[r2SCAN-L] HfPdCuIn (F-43m), +3% biaxial strain parallel to (110): V/N = 17.6 Å³ per atom
[r2SCAN] CaAg2(CO3)2 (R-3): V/N = 12.5 Å³ per atom
[r2SCAN] NaAlSnO4 (I-4): V/N = 15.5 Å³ per atom
[r2SCAN + spin-orbit coupling] K2UO2S2 (C2/m): spin-splitting energy ΔE (VB) = 0.00 meV, coefficient α of the SOC-induced valence-band spin splitting = 0.00 eV Å, spin splitting of the conduction band = 0.00 meV, conduction-band spin-splitting coefficient α = 0.00 eV Å